Calculated properties

DFT (r2SCAN) run on tetragonal Pt-Mn-In compound Pt2MnIn in I4/mmm, #139 finished: density of states at the Fermi energy = 0.30 per eV per atom